DFT results

Formula  Theory  Remark  S_vib(300 K) [k_B per atom]  Zero-point energy per atom [meV per atom]
a-In0.5Hf0.26Zr0.24O1.75  r2SCAN+rVV10  a learned potential made the glass  2.56  63.5